{"compound": "S5 Sm2 U1", "space_group": "Pnma", "method": "r²SCAN", "m_e*[010] [m_0]": 0.78, "electron effective mass along the a axis [m_0]": 0.81, "effective mass of electrons along the crystallographic c axis [m_0]": 1.1}
{"compound": "Li2 S4 Sb1 Y1", "space_group": "Imma", "method": "r²SCAN", "electron effective mass along the a axis [m_0]": 0.23, "effective mass of electrons along the crystallographic c axis [m_0]": 0.72, "m_e*[010] [m_0]": 1.1}
{"compound": "F7 Pa1 Tl2", "space_group": "C2/c", "method": "r²SCAN", "effective mass of electrons along the crystallographic c axis [m_0]": 16}
{"compound": "Dy2 S4 Sr1", "space_group": "Pnma", "method": "r²SCAN", "m_e*[010] [m_0]": 0.32, "effective mass of electrons along the crystallographic c axis [m_0]": 0.68, "electron effective mass along the a axis [m_0]": 1.1}
{"compound": "Li2 Sc2 Se6 Zr1", "space_group": "C2/m", "method": "r²SCAN", "electron effective mass at 4° from the a axis [m_0]": 0.47, "m_e*[010] [m_0]": 0.54, "effective electron mass at 4° to the ab-plane normal [m_0]": 0.94}
{"compound": "K2Ge3Cl8", "space_group": "C2/m", "method": "r²SCAN+rVV10", "m_e*[010] [m_0]": 0.43, "electron effective mass along a direction 3° from [001] [m_0]": 0.72, "electron eff. mass (3° off the (100) normal) [m_0]": 2.0}
{"compound": "Ag1 Ba1 S2 Sc1 Se1", "space_group": "Cmcm", "method": "r²SCAN", "electron effective mass along the a axis [m_0]": 0.51, "effective mass of electrons along the crystallographic c axis [m_0]": 2.0, "m_e*[010] [m_0]": 2.4}
{"compound": "CsFeCr2O8", "space_group": "C2/m", "method": "r²SCAN+U", "m_e*[010] [m_0]": 1.1, "electron eff. mass (4° off the (100) normal) [m_0]": 11, "electron effective mass along a direction 4° from [001] [m_0]": 35}